Q: What does MACE-MPA-0 (machine-learned potential) give for Ag2HgSnS4 (I-42m) (-0.5% uniaxial strain along [001])?
A: The lowest q = 0 optical phonon frequency ν_opt (minus sign if imaginary) is 31.33 cm⁻¹.

Q: What does r2SCAN meta-GGA give for Sr2Mg3Zn4Al (P-4m2)?
A: The magnitude of e²qQ/h at the Al site is 1.74 MHz and the highest-frequency Al NQR line is 0.523 MHz.

Q: What does r2SCAN+rVV10 give for Sn2Se3S (R-3m)?
A: The theoretical band gap is 0.6 eV.

Task: estimate the DFT (PBEsol) result for Ag2MgSnCl6 (R3).
Answer: elastic stiffness coefficient c13 37.91 GPa, elastic stiffness coefficient c33 51.17 GPa, elastic stiffness coefficient c44 10.08 GPa, VRH Poisson's ratio 0.409, isotropic aggregate V_P 3.715 km s⁻¹ and transverse elastic wave velocity in the polycrystal 1.456 km s⁻¹

Q: What does r2SCAN meta-GGA give for NbMo2C2 (R-3m)?
A: The volume is 12 Å3/atom.

Q: What does r2SCAN meta-GGA give for LuAuSi (P-6m2)?
A: The CIE 1976 lightness is 81, the CIELAB a* (+ red, − green) is -4, the b* is 7 and the C* (CIELAB color) is 8.

Q: What does r2SCAN meta-GGA give for Ca2Ag3Al4Sn (P-4m2)?
A: The imaginary part of the interband dielectric function at 0.5 eV is 92, the imaginary part of the interband dielectric function at 0.75 eV is 44, the imaginary part of the interband dielectric function at 1 eV is 18, the imaginary part of the interband dielectric function at 1.25 eV is 11, the imaginary part of the interband dielectric function at 1.5 eV is 11 and the imaginary part of the interband dielectric function at 2 eV is 22.

Q: What does DD-RSH-CAM give for C vacancy in C (Fd-3m)?
A: The E_ZPL (electron capture, initial charge 0) is 3.34 eV and the mean phonon energy ħω for electron capture at q = 0 is 123 meV.

Task: estimate the r2SCAN and r2SCAN+rVV10 result for MgAl2Te3Se (P1) (remark: signs depend on the cell's orientation).
Answer: Pockels coefficient r43 0.56 pm/V, Pockels coefficient r22 0.53 pm/V, Pockels coefficient r32 0.44 pm/V, Pockels coefficient r42 0.43 pm/V, Pockels coefficient r53 0.28 pm/V and Pockels coefficient r31 0.27 pm/V

Task: estimate the r2SCAN+rVV10 shifted to the HSE06 gap result for Rb2YNpSe4 (P2/m).
Answer: static refractive index n(0) 2.31, high-frequency dielectric constant 5.34, index of refraction n for 589 nm light 2.57, static electronic birefringence 0.269, 589 nm birefringence 0.469 and absorption threshold for vertical transitions at α = 1 μm⁻¹ 1.63 eV

Q: What does r2SCAN+rVV10 give for KMnScTe3 (Cmcm)?
A: The magnetic moment per atom is 0.0 μB/atom.

Q: What does r2SCAN+U+rVV10 give for LiTlMnCl4 (P2_1/m)?
A: The magnetic moment per atom is 0.0 μB/atom.